Simulation summary

When trigonal Fr2SeF6 in P-3m1 is calculated with r2SCAN shifted to the HSE06 gap, the E_onset (direct absorption, α = 1/μm) is 5.71 eV, the calculated excess of the optical onset over the energy gap is 0.20 eV, the E_onset (direct absorption, α = 10/μm) is 5.73 eV, the absorption coefficient at 589 nm from direct transitions is 0.00 per μm and the ideal solar cell efficiency for a 0.5 μm thick absorber with direct absorption only is 0.0 %.
We ran r2SCAN on Mn2FeB4 in Immm and found that its maximum local magnetic moment is 2.50 Bohr magnetons, its saturation magnetisation μ_0M_s is 1.49 T, its magnitude of the spin polarisation P at the Fermi energy is 14 % and its energy of the lowest non-ferromagnetic order relative to the ferromagnetic state is 76 meV per magnetic atom.
We ran r2SCAN+rVV10 with HSE06 band edges on In vacancy in InGaAlSb3 in Imm2 (in the growth that favours it most) (remark: further charges may be stable) and found that its defect formation energy of the +1 charge state for E_F at the valence band edge is 2.05 eV, its defect formation energy of the 0 charge state for E_F at the valence band edge is 2.33 eV, its defect formation energy of the -1 charge state for E_F at the valence band edge is 2.40 eV, its defect formation energy of the -2 charge state for E_F at the valence band edge is 2.73 eV and its defect formation energy of the -3 charge state for E_F at the valence band edge is 3.31 eV.
When hexagonal HfFe3B2 in P6/mmm is calculated with r2SCAN, the ε_2^inter(0.5 eV) is 40, the ε_2^inter(0.75 eV) is 31, the ε_2^inter(1 eV) is 36, the ε_2^inter(1.25 eV) is 30, the ε_2^inter(1.5 eV) is 22 and the ε_2^inter(2 eV) is 21.
When orthorhombic Ca6Zn5Si in Cmmm is calculated with r2SCAN, the unscreened Drude plasma energy is 4.24 eV, the minimum unscreened plasma energy over polarizations is 3.75 eV, the lowest bulk plasmon energy is 11.92 eV, the plasmonic quality factor −ε_1/ε_2 at 633 nm is 0.61, the solar absorptance α_s (opaque) is 33 % and the daylight transmittance of a 10 nm film is 38 %.
We ran HSE06 on monoclinic Yb2RhRuO6 in C2/m and found that its calculated band gap E_g is 1.5 eV.
We ran Boltzmann equation in r2SCAN, with Mg's mass set to 65.4 on trigonal ordered Mg0.5Zn0.5O in P3m1 (temperature: 300, mass of: Mg, mass: 65.4) and found that its directionally averaged κ_L at 300 K from the r2SCAN phonon BTE with one element's mass altered is 49.23 W m-1 K-1, its largest principal value of the r2SCAN BTE lattice thermal conductivity tensor at 300 K with the mass of one element artificially altered is 50.58 W m-1 K-1, its r2SCAN BTE phonon thermal conductivity κ_ph in the direction of poorest heat conduction at 300 K, with one element assigned a different mass is 46.53 W m-1 K-1, its r2SCAN-BTE phonon thermal conductivity anisotropy factor (highest/lowest direction) at 300 K after changing the atomic mass of one element is 1.09, its r2SCAN BTE isotope-pure κ_ph at T = 300 K, averaged over directions, with one element assigned a different mass is 55.74 W m-1 K-1 and its mean relative phonon linewidth at 300 K (BTE, r2SCAN, one element's mass changed) is 0.74 %.
When tetragonal MgLaPd2Al in I-4m2 is calculated with HSE06, the lowest optical phonon frequency at Γ (imaginary shown as negative) is 81.28 cm^-1.
We ran r2SCAN+rVV10 on TlSbBr6 in C2/c and found that its convex hull distance ΔE_hull is 8 meV per atom, its cohesive energy per atom is 2.37 eV atom⁻¹, its density is 5.00 g/cm³ and its DFT+SOC formation energy is -0.587 eV atom⁻¹.
We ran HSE06 + SOC on Zn0.375Hg0.625Te/CdTe on CdTe(001) and found that its CBM of CdTe relative to Zn0.375Hg0.625Te is 0.607 eV, its VBM of Zn0.375Hg0.625Te relative to CdTe is 0.373 eV, its calculated band gap of Zn0.375Hg0.625Te is 0.287 eV and its calculated band gap of CdTe is 1.266 eV.
We ran r2SCAN on SmCoH6 in R-3m and found that its magnitude of e²qQ/h at the H site is 0.075 MHz and its highest ν_NQR(H) is 0.063 MHz.
When CoAl(110) on Ta-ended TaN(0001) (ε-TaN structure) is calculated with r2SCAN+rVV10, the work of interfacial separation per unit area is 5.23 J/m², the work of adhesion (capped at twice the metal surface energy) is 5.23 J/m², the contact angle (CA) is 17 ° and the interfacial separation is 2.05 Å.
When NH4V(NH3)O(PO4) in P21 is calculated with r2SCAN+U+rVV10, the C46 is 10.5 GPa.
We ran r2SCAN on orthorhombic Mg5PdIn6 in Immm and found that its unscreened plasma frequency is 7.32 eV, its RMS Fermi velocity is 11.2 ×10⁵ m/s, its figure of merit ρ_0λ is 10.8 ×10⁻¹⁶ Ω m², its lowest free-carrier plasma energy is 7.07 eV, its maximum plasma energy ħω_p is 7.79 eV and its ρ_0λ along the best axis is 9.94 ×10⁻¹⁶ Ω m².
When monoclinic In7Sn3 in C2/m is calculated with r2SCAN, the density of states within about 0.2 eV of the Fermi energy is 0.458 states/eV per atom.
We ran r2SCAN+rVV10 and r2SCAN on monoclinic TlErP2Se6 in P2_1 (remark: signs depend on the cell's orientation) and found that its piezoelectric modulus e14 is 0.09 C/m², its piezoelectric modulus e16 is -0.08 C/m², its piezoelectric modulus e21 is -0.10 C/m², its piezoelectric modulus e22 is -0.11 C/m², its piezoelectric modulus e23 is -0.03 C/m² and its piezoelectric modulus e25 is 0.09 C/m².